DFT results

DD-RSH-CAM, as a correction to r²SCAN gives Al₂GeMgN₄(110) in No. 121 (remark: from the mean of two faces 0.8 eV apart) a surface EA (DD-RSH-CAM) of 1.66 eV and a DD-RSH-CAM ionization potential of the most stable surface of 7.16 eV.